According to r2SCAN+D3(BJ), Nb2WSe6 (space group C2/m) has a Se–neighbour distance averaged over the 3 closest atoms of 2.592 Å.
According to DFT-r2SCAN, Ba3Rh2Au2 (space group C2/m) has a V/N of 30 Å³ per atom.
According to DFT-r2SCAN, glassy Ti-Zr-W (32 at.% Zr and 29 at.% W, balance Ti) (remark: a learned potential made the glass; some cells are partly ordered; this method failed its lab check) has a total thermal conductivity κ at room temperature of 5.50 W/(m·K), an electronic thermal conductivity at room temperature of 4.95 W/(m·K) and a vibrational contribution to the thermal conductivity at room temperature of 0.56 W/(m·K).
According to r2SCAN+rVV10, BiVTa$_2$ (space group P2$_1$/m) has a maximum on-site magnetic moment of 1.66 μ_B, a net magnetization of 0.01 T, a magnitude of the spin polarisation of the Fermi-level density of states of 2 % and an energy change from FM to the most stable non-FM ordering of -31 meV per magnetic atom.
At the DFT-r2SCAN level, EuCu$_4$P$_3$ (space group P4/mmm) shows a minimum P–P interatomic distance of 2.27 Å, a nearest-neighbour bond length d(Cu–P) of 2.38 Å and a nearest-neighbour bond length d(Eu–P) of 3.05 Å.
According to r2SCAN with HSE06 band edges, Mo on Th's site in Rb4ThMo4O16 (space group C2/c) has a zero-phonon energy for hole capture at a centre of charge 0 of 2.94 eV, a relaxation energy E$_{rel}$ (hole capture, initial charge 0) of 0.77 eV, an average vibrational quantum for hole capture by a center of charge 0 of 89 meV, a classical activation energy for non-radiative capture of a hole by the defect with charge 0 of 1.51 eV, a luminescence band maximum for radiative capture of a hole by the defect with charge 0 of 2.16 eV and a 300 K emission peak width (FWHM) for capture of a VBM hole by the 0 charge state of 0.64 eV.
According to r2SCAN+rVV10, Ta$_2$AuSe$_6$ (space group C2/m) has a ρλ along the worst axis of 284 ×10⁻¹⁶ Ω m².
At the r2SCAN+rVV10 level, Fm-3m ScSe(100) on Pnma GeSe(100) shows a shortest nearest-neighbor distance across the interface of 2.80 Å and an interfacial dipole shift of -0.77 eV.
At the DFT-r2SCAN level, NaNpW2O8 (space group I-4) shows an absolute local spin moment on Np including SOC of 3.31 μ_B.
According to GW (G0W0@r2SCAN), Al$_2$In$_2$BP$_5$ (space group Cm) (biaxially strained by +1.2% in the (010) plane) has a calculated smallest direct gap of 1.601 eV.
At the PET-MAD-S 1.6 (machine-learned potential) level, CuLaSb (space group P-6m2) (remark: without LO-TO splitting) shows a highest optical phonon frequency at Γ of 203 cm-1.
At the DFT-r2SCAN level, OsCoRe$_3$ (space group Cmcm) shows an E$_{form}$ of 0.0 eV atom⁻¹.